crystal; symmetry; method; result
Ba(O2)F3; P-1; r2SCAN+rVV10; "modulus of rigidity 8.6 GPa; E 22.3 GPa; Poisson's ratio σ 0.30; mass per unit volume 3.76 g/cc; B 12.7 GPa; universal anisotropic index 7.7"
Bi3Sb; R3m; r2SCAN+rVV10; elongation of the equilibrium crystal shape 1